First-principles data

ScWO4 (Cmmm) by r2SCAN+U shifted to the HSE06 gap => long-wavelength index of refraction 2.31, high-frequency relative permittivity 5.33, refractive index at a wavelength of 589 nm 2.44, optical anisotropy Δn in the long-wavelength limit 0.268, birefringence (λ = 589 nm) 0.338, direct absorption edge (α = 1 μm⁻¹) 3.30 eV
Ba3ScPu2O9 (P3m1) by r2SCAN+U => ΔHf -3.39 eV per atom
cubic VMn2Fe (F-43m) by r²SCAN => mean Bader charge on vanadium atoms 0.63 e, mean Bader charge on manganese atoms -0.06 e, mean Bader charge on iron atoms -0.51 e
orthorhombic La2MnN4 (Pnma) by HSE06 => theoretical direct gap Eg^dir 0.40 eV
tetragonal MgZr2Al (P4/mmm) by r²SCAN => minimum magnesium–zirconium bond distance d_min 3.05 Å, minimum zirconium–aluminum bond distance d_min 3.05 Å
orthorhombic Cu2O3 (Fdd2) by r²SCAN => slope of Eg versus pressure -5.4 meV/GPa, theoretical ∂Eg/∂(ln V) 0.54 eV, theoretical slope of the minimum direct gap vs. ln(V/V0) 0.59 eV, B 100 GPa
orthorhombic Mg3Pd3In2 (Immm) by r²SCAN => unscreened intraband plasma energy 5.61 eV, lowest bare plasma energy over all polarisations 4.69 eV, lowest plasmon energy ħω_pl 8.99 eV, −ε1/ε2 at 633 nm 0.96, absorptance averaged over the solar spectrum in the opaque limit 26 %, luminous transmittance T_lum for a 10 nm thin film 25 %
monoclinic Na2LiMn(CO3)(PO4) (P21/m) by HSE06 => theoretical Eg 5.22 eV